orthorhombic Ir3Rh3TiAl (#69) by DFT-HSE06 -> volume of the unit cell (Z = 8) 884.4 Å³
tetragonal InAl2N3 (#119) by DFT-PBE -> conventional cell volume 147.1 Å³, number of formula units Z 2